Calculated properties

Formula & Space group & Case & Theory & Remark & Result \\
\hline
PuMn2Si2 & I4/mmm & - & r2SCAN & - & reflectance (450 nm) 49 %; reflectance (550 nm) 50 %; reflectance (633 nm) 53 %; reflectance (650 nm) 53 % \\
C6H4N2S3 & Cc, no. 9 & - & r2SCAN+SOC & - & valence spin splitting 1 meV; conduction spin splitting 1 meV \\
cubic CsCl (110) with a rhombohedral InGaZnO4 (11-20) overlayer & - & - & r2SCAN+rVV10 with HSE06 band edges & - & valence offset (film less substrate) 0.74 eV; conduction offset (film less substrate) -2.86 eV \\
Sr2YNi2GaO7 & Ima2, no. 46 & - & r2SCAN+U & - & distance to the next valence band of its spin 0.00 eV \\
Ag3SnSb (silver tin antimonide) & P2_1/m, no. 11 & - & r2SCAN & - & states at the Fermi level 0.36 per eV per atom \\
Pb2UTeO8 & P2_1/c, no. 14 & - & r2SCAN & - & electronic permittivity 4.89; ionic permittivity 16.7; refractive index 2.21; birefringence 0.063; reflectance below the gap 0.142; electronic polarisability 24.2 Å³ per formula unit \\
K2CaBr4 (potassium calcium bromide) & I4/mmm, no. 139 & - & G0W0+BSE & - & binding energy of the lowest direct exciton 0.874 eV; energy of the lowest bright exciton 5.814 eV; refractive index at 589 nm with excitons 1.708 \\
SnGeSSe3 & P3m1, no. 156 & (0001) biaxial strain, ε = +1.6% & rev-vdW-DF2 & doubtful: it relaxed to a cell whose proportions differ from the given one's by over 8% & energy relative to the unstrained cell 3.465 meV/atom; mean in-plane stress, positive in tension 0.920 GPa \\